Simulation summary

[PBEsol] YAuGe (P63mc), lattice fixed to that of LuAuGe (remark: doubtful): D(E) averaged from about 0.2 eV below to about 0.2 eV above E_F = 0.150 states/eV per atom
[r2SCAN] (010)-oriented VWSi4 surface (Cmmm), t_film = 11.7 Å: D(E) averaged from about 0.2 eV below to about 0.2 eV above E_F = 0.536 states/eV per atom
[PBEsol] Ir2PtNiSi4 (Pm), +2.4% equibiaxial strain in (100): D(E) averaged from about 0.2 eV below to about 0.2 eV above E_F = 0.172 states/eV per atom, E(ε) − E(0) = 18.17 meV per atom, average of the two in-plane principal stresses (tension taken as positive) = 8.510 GPa
[r2SCAN] hcp Zn (P63/mmc), at 15 GPa: D(E) averaged from about 0.2 eV below to about 0.2 eV above E_F = 0.156 states/eV per atom, average v_F = 15.33 10⁵ m/s, polarization-averaged intraband plasma energy = 9.670 eV, Drude ħω_p (ab-plane component) = 8.438 eV, Drude plasma frequency for light polarized along c = 11.75 eV, direction-averaged ρλ = 8.873 10⁻¹⁶ Ω m²; vs lab value: Zn (P63/mmc) at ambient pressure: plasma energy = 10 eV, plasma energy = 10.01 eV